HSE06 run on MnNaCs2I6 [P-3m1, trigonal] finished: calculated spin-resolved band gap (one channel) = 3.82 eV
HSE06 run on Ta2CrSeS5 [Cm, monoclinic] finished: calculated spin-resolved band gap (one channel) = 1.82 eV